DFT results

PET-OMAD-S (machine-learned potential) gives barium calcium gold phosphide (BaCaAu2P2) (space group P-3m1, no. 164) a unit cell volume (6 atoms) of 134.6 Å³.

DFT-PBEsol predicts that CuTlSSe (space group Pmm2, no. 25) has a unit cell volume of 93.84 Å³ and a number of atoms in the cell of 4.

DFT-r2SCAN predicts that magnesium lead fluoride (MgPbF6) (space group R-3, no. 148) has a unit cell volume (hexagonal axes) of 329.7 Å³ and a number of atoms in the cell of 24.

DFT-PBEsol gives the Ti-V-Ir compound TiV2Ir (space group F-43m, no. 216) a unit cell volume (16 atoms) of 217.9 Å³.

DFT-r2SCAN predicts that TlPb (space group P4/mmm) has a unit cell volume of 61.12 Å³, a number of formula units Z of 1 and a volume per atom of 30.56 Å³.

DFT-r2SCAN predicts that zirconium molybdenum germanide (ZrMo4Ge3) (space group I4/mcm, no. 140) has a unit cell volume (32 atoms) of 512.3 Å³.

DFT-r2SCAN gives strontium nitride (Sr2N) (space group R-3m, no. 166) a unit cell volume (hexagonal axes) of 268.1 Å³, a number of atoms in the cell of 9 and a volume per atom of 29.79 Å³.

DFT-r2SCAN gives Y4SiSeS2 (space group P2/m) a unit cell volume (Z = 1) of 183.6 Å³.

r2SCAN+rVV10 gives C6H4BCl3N2Se (space group C2/m) a unit cell volume (68 atoms) of 952.0 Å³.

DFT-PBEsol predicts that Na6CSe (space group P-6m2, no. 187) has a unit cell volume (Z = 1) of 179.6 Å³.

DFT-r2SCAN predicts that yttrium iridium silicide (YIr3Si2) (space group P6/mmm, no. 191) has a unit cell volume of 96.72 Å³ and a number of formula units Z of 1.

vdW-DF-cx gives In2PSb (space group R3m) a unit cell volume (hexagonal axes) of 723.2 Å³ and a number of formula units Z of 6.

DFT-PBE predicts that the La-Pt-Al compound LaPtAl3 (space group I4mm, no. 107) has a unit cell volume (10 atoms) of 206.2 Å³ and a volume per atom of 20.62 Å³.

PET-OMAD-S (machine-learned potential) gives HgZn4S2Te3 (space group R3m, no. 160) a unit cell volume (hexagonal axes) of 764.5 Å³ and a number of formula units Z of 3.

PBE+D3(BJ) gives Sb4SeS3I4 (space group Pm, no. 6) a unit cell volume (12 atoms) of 352.0 Å³ and a volume per atom of 29.33 Å³.

DFT-PBEsol predicts that chromium phosphide (CrP2) (space group P63/mmc, no. 194) has a unit cell volume of 84.15 Å³ and a number of atoms in the cell of 6.

DFT-r2SCAN predicts that Cd4MgZnSe5Te (space group Cm, no. 8) has a unit cell volume of 682.3 Å³ and a number of atoms in the cell of 24.

r2SCAN+rVV10 gives thallium calcium tin chloride (Tl2CaSnCl6) (space group R3, no. 146) a unit cell volume (hexagonal axes) of 904.8 Å³, a number of formula units Z of 3 and a volume per atom of 30.16 Å³.

DFT-PBEsol predicts that 39R-SiC has a unit cell volume (hexagonal axes, Z = 39) of 807.4 Å³.

MACE-MPA-0 (machine-learned potential) gives indium bismuth sulfide (InBiS2) (space group C2/m, no. 12) a unit cell volume of 437.7 Å³, a number of atoms in the cell of 16 and a volume per atom of 27.36 Å³.

DFT-r2SCAN gives Ca2Pt2Hg (space group Immm) a unit cell volume of 222.6 Å³, a number of atoms in the cell of 10 and a volume per atom of 22.26 Å³.

r2SCAN+rVV10 predicts that sodium yttrium chloride (Na3YCl6) (space group R-3, no. 148) has a unit cell volume (hexagonal axes, Z = 3) of 770.4 Å³ and a volume per atom of 25.68 Å³.

DFT-r2SCAN gives strontium zinc niobium oxide (Sr3ZnNb2O9) (space group P-3m1, no. 164) a unit cell volume (15 atoms) of 194.2 Å³.

DFT-r2SCAN predicts that ruthenium germanide (Ru3Ge) (space group P21, no. 4) has a unit cell volume (Z = 18) of 1000 Å³ and a volume per atom of 13.89 Å³.